Simulation summary

When hexagonal V2GaC (0001) covered by cubic Ca (111) is calculated with r2SCAN+rVV10, the work of separation (WoS) is 2.26 J m-2, the shortest nearest-neighbour distance across the interface is 2.92 angstrom and the CPD is -1.67 eV.

We ran SG4 on SrLaCu2Sb2 (11-20) in P-3m1, No. 164 (film thickness 6.6 Å) (remark: doubtful: it includes the strain energy of another functional's geometry) and found that its surface energy is 1.05 J m-2.

When Cs2SnCl3Br in I4mm, No. 107 is calculated with SevenNet-0 (machine-learned potential), the C44 is 0.77 GPa and the νH is 0.385.

We ran r2SCAN with HSE06 band edges on an OsPt/amorphous ZrO2 gate stack (remark: a learned potential made the glass; doubtful) and found that its Schottky barrier to the valence band is 3.11 eV.

We ran r2SCAN on Y4Ag3Sn in I4/mmm, No. 139 and found that its Y 4d PDOS per atom integrated over occupied states is 2.1, its band center ε_4d − EF of occupied Y states is -2.05 eV, its Ag 4d PDOS per atom integrated over occupied states is 9.7, its band center ε_4d − EF of occupied Ag states is -5.20 eV, its Sn 5s PDOS per atom integrated over occupied states is 1.4 and its band center ε_5s − EF of occupied Sn states is -7.80 eV.

When C20H24N2O14Rb2 in P-1, No. 2 is calculated with r2SCAN+rVV10, the N 2p PDOS per atom integrated over occupied states is 3.4, the normalized first moment of the occupied N 2p projected density of states about the VBM is -5.55 eV, the H 1s PDOS per atom integrated over occupied states is 0.5 and the normalized first moment of the occupied H 1s projected density of states about the VBM is -5.54 eV.

We ran r2SCAN on BaAu3GaAl in Cmcm, No. 63 and found that its EFG tensor eigenvalue Vzz for Ba is -2.21 ×10²¹ V/m², its quadrupole asymmetry parameter for barium is 0.87, its magnitude of the Ba quadrupole coupling constant is 12.6 MHz, its max. NQR freq. (Ba) is 7.06 MHz, its EFG tensor eigenvalue Vzz for Ga is 4.09 ×10²¹ V/m² and its quadrupole asymmetry parameter for gallium is 0.89.

We ran r2SCAN+U on KNa2CoO4 in I-42m and found that its magnetic moment is 0.00 μB/atom.

We ran HSE06 with spin-orbit coupling on AgPd(IO3)3 in P-1, No. 2 (geometry optimized with r2SCAN) and found that its calculated smallest valence-to-conduction band separation at the same k-point is 3.31 eV.

We ran r2SCAN with HSE06 band edges on a vanadium-on-Ga antisite in gallium orthovanadate (GaVO4) in C2/m, No. 12 and found that its free-to-bound emission linewidth at 300 K (hole capture in charge state +1) is 0.54 eV.

We ran PBEsol on Sc6YGaO12 in R-3, No. 148 and found that its frequency of the lowest Γ-point optical mode (negative values denote imaginary frequencies) is 118.2 cm^-1.

We ran r2SCAN on Y4CAsS2 in I4/mmm, No. 139 and found that its EFG tensor eigenvalue Vzz for S is -1.83 ×10²¹ V/m², its quadrupole asymmetry parameter for sulfur is 0.00, its magnitude of the S quadrupole coupling constant is 3.08 MHz and its max. NQR freq. (S) is 1.54 MHz.